Task: estimate the DFT (PBEsol) result for hexagonal NbMnAl (P6₃/mmc, no. 194).
Answer: unit cell volume (6 atoms) 87.89 Å³ and volume per atom 14.65 Å³